{"formula": "Li4VTe3O12", "sg": "P2", "xc": "r2SCAN", "unit cell volume (20 atoms) [Å³]": 221.4}
{"formula": "ScInGa2S6", "sg": "P-3m1", "xc": "SevenNet-l3i5 (machine-learned potential)", "unit cell volume (Z = 1) [Å³]": 213.7, "volume per atom [Å³]": 21.37}
{"formula": "ZrTiSe6", "sg": "P-1", "xc": "HSE06+D3", "unit cell volume (16 atoms) [Å³]": 367.1, "volume per atom [Å³]": 22.94}
{"formula": "Sc4PdInGa2", "sg": "R-3m", "xc": "r2SCAN", "unit cell volume (hexagonal axes, 24 atoms) [Å³]": 467.3, "volume per atom [Å³]": 19.47}
{"formula": "FeIn2GaO6", "sg": "P-6m2", "xc": "r2SCAN+U", "unit cell volume (Z = 1) [Å³]": 116.6}
{"formula": "CoRuIr", "sg": "Cmcm", "xc": "r2SCAN", "unit cell volume (12 atoms) [Å³]": 155.8}
{"formula": "ordered LaRhSi0.5Ge0.5N", "sg": "Imma", "xc": "PBEsol", "unit cell volume (32 atoms) [Å³]": 528.2}
{"formula": "Ti2VO4", "sg": "C2/c", "xc": "r2SCAN+U", "unit cell volume (28 atoms) [Å³]": 315.3}
{"formula": "CsF2", "sg": "I4/mmm", "xc": "HISS+SOC", "unit cell volume [Å³]": 125.6, "number of formula units Z": 2}
{"formula": "La2WReN6", "sg": "R-3", "xc": "r2SCAN", "unit cell volume (hexagonal axes) [Å³]": 374.4, "number of formula units Z": 3}
{"formula": "Na2Pd5AlI2Cl2", "sg": "I4/mmm", "xc": "r2SCAN+rVV10", "unit cell volume (Z = 2) [Å³]": 526.3}
{"formula": "NbW4Mo", "sg": "C2/m", "xc": "HSE06", "unit cell volume [Å³]": 192.0, "number of formula units Z": 2}
{"formula": "CsRbAg2Se2", "sg": "P4mm", "xc": "PET-MAD-S 1.6 (machine-learned potential)", "unit cell volume [Å³]": 178.1, "number of formula units Z": 1, "volume per atom [Å³]": 29.68}
{"formula": "Ca2Ni2Zn3", "sg": "C2/m", "xc": "r2SCAN", "unit cell volume [Å³]": 251.7, "number of atoms in the cell": 14}
{"formula": "Pb2ZrTiO6", "sg": "I4mm", "xc": "r2SCAN", "unit cell volume [Å³]": 271.8, "number of atoms in the cell": 20}
{"formula": "IrGa", "sg": "P21/c", "xc": "PBEsol", "unit cell volume (8 atoms) [Å³]": 112.5, "volume per atom [Å³]": 14.07}